DFT results

CdZn3S4 (space group P-43m) was studied in PET-OMat-S (machine-learned potential), where its volume of the conventional unit cell equals 172.7 Å³ and its number of formula units Z equals 1. Within DFT-r2SCAN, Pt2PaGd (space group No. 38) is found to have a volume of the conventional unit cell of 179.0 Å³, a number of atoms in the cell of 8 and a volume per atom of 22.37 Å³. LiNCO (space group No. 63) was studied in HSE06+D3, where its volume of the conventional unit cell equals 167.7 Å³ and its number of formula units Z equals 4. ZrHfCN (space group No. 11) was studied in SevenNet-l3i5 (machine-learned potential), where its volume of the conventional unit cell (8 atoms) equals 99.44 Å³. InAu2 (space group No. 38) was studied in DFT-PBE, where its volume of the conventional unit cell (12 atoms) equals 242.3 Å³ and its volume per atom equals 20.19 Å³. InW3 (space group No. 223) was studied in MACE-MPA-0 (machine-learned potential), where its volume of the conventional unit cell equals 134.2 Å³ and its number of atoms in the cell equals 8. Within r2SCAN+rVV10, Sn7Hf3Pb10O30 (space group No. 146) is found to have a volume of the conventional unit cell (hexagonal axes, Z = 3) of 2462 Å³. Within MACE-MPA-0 (machine-learned potential), In2Al2P3Sb (space group Pm) is found to have a volume of the conventional unit cell (8 atoms) of 203.2 Å³ and a volume per atom of 25.40 Å³. Within PET-OMat-S (machine-learned potential), Sn3In5Pt4Rh2 (space group No. 6) is found to have a volume of the conventional unit cell (Z = 1) of 301.6 Å³. HgCd6PbSe8 (space group No. 6) was studied in MACE-MPA-0 (machine-learned potential), where its volume of the conventional unit cell (Z = 1) equals 506.1 Å³ and its volume per atom equals 31.63 Å³. BaCsBr3 (space group No. 167) was studied in DFT-r2SCAN, where its volume of the conventional unit cell (hexagonal axes, 30 atoms) equals 1399 Å³. Ni4SnGeO8 (space group F-43m) was studied in PBE+U, where its volume of the conventional unit cell equals 609.8 Å³, its number of atoms in the cell equals 56 and its volume per atom equals 10.89 Å³. Within DFT-PBEsol, ordered Cd0.5Zn0.5O (space group No. 115) is found to have a volume of the conventional unit cell (8 atoms) of 111.2 Å³ and a volume per atom of 13.90 Å³. Within BLYP, Cr2O3 (space group R-3c) is found to have a volume of the conventional unit cell (hexagonal axes, 30 atoms) of 303.3 Å³. Within MACE-MPA-0 (machine-learned potential), MnMgGe (space group No. 129) is found to have a volume of the conventional unit cell of 100.5 Å³ and a number of formula units Z of 2. Within DFT-PBE, SnNiCu2 (space group No. 40) is found to have a volume of the conventional unit cell (Z = 4) of 224.1 Å³. VTa4CN4 (space group No. 156) was studied in MACE-MPA-0 (machine-learned potential), where its volume of the conventional unit cell equals 106.2 Å³ and its number of formula units Z equals 1. Within AM05, ordered ZnS0.5Se0.5 (space group No. 156) is found to have a volume of the conventional unit cell (4 atoms) of 85.63 Å³. Within DFT-r2SCAN, Ga2IrRhY2 (space group No. 26) is found to have a volume of the conventional unit cell (Z = 2) of 227.6 Å³. SnIr4Sc5 (space group No. 123) was studied in DFT-r2SCAN, where its volume of the conventional unit cell equals 179.2 Å³, its number of atoms in the cell equals 10 and its volume per atom equals 17.92 Å³. Hg2KBr4 (space group No. 1) was studied in r2SCAN+rVV10, where its volume of the conventional unit cell equals 463.0 Å³ and its number of atoms in the cell equals 14. Within DFT-r2SCAN, Al6P3AsSb2 (space group No. 156) is found to have a volume of the conventional unit cell (Z = 1) of 284.3 Å³ and a volume per atom of 23.69 Å³. Sn3B2O6 (space group No. 167) was studied in r2SCAN+rVV10, where its volume of the conventional unit cell (hexagonal axes) equals 951.7 Å³ and its number of formula units Z equals 6. Within MACE-MPA-0 (machine-learned potential), HfSiO4 (space group F-43m) is found to have a volume of the conventional unit cell (Z = 4) of 561.5 Å³ and a volume per atom of 23.40 Å³.